Computed values

Compound & Space group & Functional & Result \\
\hline
ZrAg2Sn & #225 & MACE-MPA-0 (machine-learned potential) & volume of the conventional unit cell 320.4 Å³; number of atoms in the cell 16 \\
B5C38N5 & #8 & r2SCAN & cell volume V (96 atoms) 889.0 Å³ \\